Computed values

crystal; space group; case; method; calculated band gap [eV]; experimental value
pseudobrookite-type Ti2MgO5; -; -; GFN1-xTB (tight binding); 1.81; band gap 3.4 eV (pseudobrookite)
Pd2TlS3; Pmm2; -; HSE06 hybrid DFT; 0.00; -
3C-SiC; F-43m; -; GW (G₀W₀@PBEsol); 2.23; band gap 2.3 eV (3C, indirect)
Nb5TaTe4; P4mm; -; r²SCAN+rVV10; 0.00; -
AlSb; -; at 2 GPa; GW (G₀W₀@PBE); 1.67; AlSb (sphalerite, F-43m) at ambient pressure: band gap 1.6 eV (298 K)
PtPdGe2; Pmn21; (100) surface, 3.7 Å film; AM05; 0.00; -
Ag3KCl4; Pm-3m; -; DFT (PBEsol); 0.93; -
L12 ScAl3; Pm-3m; -; r2SCAN meta-GGA; 0.00; -